Calculated properties

TiSn4O10 (space group P-1); DFT-HSE06; conventional cell volume (30 atoms): 350.1 Å³; volume per atom: 11.67 Å³
Ba₅Bi₂O₂ (space group P4/mmm); r2SCAN+rVV10; conventional cell volume (9 atoms): 304.8 Å³; volume per atom: 33.87 Å³
CsK₃Au₂Bi₂ (space group Pm); DFT-r2SCAN; conventional cell volume: 303.5 Å³; number of formula units Z: 1
LiCuGeF₆ (space group P3̄1c); DFT-r2SCAN; conventional cell volume: 203.4 Å³; number of formula units Z: 2
Ag₂UO₄ (space group I4/mmm); HISS+SOC; conventional cell volume: 215.4 Å³; number of atoms in the cell: 14
alpha-WB (space group I41/amd); SevenNet-0 (machine-learned potential); conventional cell volume: 168.9 Å³; number of formula units Z: 8; volume per atom: 10.56 Å³
TlPbClI2 (space group P4/mmm); PET-MAD-S 1.6 (machine-learned potential); conventional cell volume (Z = 1): 220.4 Å³
ordered Mg₀.₆Zn₀.₄O (space group I4/mmm); DFT-PBEsol; conventional cell volume (20 atoms): 190.3 Å³
AuAg₅ (space group Pm); PET-OMAD-S (machine-learned potential); conventional cell volume: 100.0 Å³; number of formula units Z: 1; volume per atom: 16.67 Å³
MnRhAu (space group P4/nmm); DFT-PBEsol; conventional cell volume: 88.01 Å³; number of formula units Z: 2; volume per atom: 14.67 Å³
HfSeTe (space group P3m1); PBE+D3(BJ); conventional cell volume: 79.45 Å³; number of atoms in the cell: 3
hexagonal dysprosium oxide; DFT-r2SCAN; conventional cell volume (5 atoms): 67.83 Å³
TaNbRe2 (space group Fm-3m); DFT-r2SCAN; conventional cell volume: 259.4 Å³; number of atoms in the cell: 16
Ni5Be4P (space group R-3m); DFT-r2SCAN; conventional cell volume (hexagonal axes, 30 atoms): 273.0 Å³
Ni2FeOsO6 (space group R3); r2SCAN+U; conventional cell volume (hexagonal axes, 30 atoms): 307.5 Å³; volume per atom: 10.25 Å³
RhPdNi₂Ga₂ (space group P4mm); PET-OMat-S (machine-learned potential); conventional cell volume (6 atoms): 81.74 Å³
ScZr2N3 (space group Immm); DFT-r2SCAN; conventional cell volume: 141.7 Å³; number of formula units Z: 2
MoCo₄Cu (space group I422); BEEF-vdW (remark: doubtful); conventional cell volume (12 atoms): 152.5 Å³
ZnBr2 (space group I41/acd); revTPSS (remark: it relaxed far from the starting structure); conventional cell volume (Z = 32): 3617 Å³
V₂InC (space group P6₃/mmc); LAK; conventional cell volume: 109.9 Å³; number of atoms in the cell: 8; volume per atom: 13.73 Å³
cotunnite (PbCl2) (space group Pnma); HSEsol; conventional cell volume: 309.2 Å³; number of formula units Z: 4; volume per atom: 25.77 Å³
Zr₃Ti₂TaN₆ (space group C2/m); DFT-PBEsol; conventional cell volume: 257.4 Å³; number of formula units Z: 2
CsGdZnTe3 (space group Cmcm); rev-vdW-DF2; conventional cell volume: 863.0 Å³; number of formula units Z: 4
Li₈AlN (space group P3m1); DFT-r2SCAN; conventional cell volume (Z = 6): 1136 Å³